r2SCAN+U+rVV10 predicts that trigonal NpCuKCl₆ (space group No. 163) has an occupied Np 5f band centre relative to the VBM of -1.37 eV, a Cl 3p orbital occupancy per atom of 5.4 and an occupied Cl 3p band centre relative to the VBM of -3.11 eV.
r2SCAN+U predicts that monoclinic VCrSrO₅ (space group No. 15) (at 300 K) has a lattice thermal conductivity κL of 4.3 W/m-K, a phonon thermal conductivity of the isotopically pure crystal of 4.3 W/m-K, a κph with boundary scattering for 100 nm grains of 3.4 W/m-K, a lattice component of thermal diffusivity of 1.8 mm²/s, a ρc_v of 2.42 MJ/(m³ K) and an anharmonic linewidth/frequency (heat-capacity-weighted, %) of 2.1.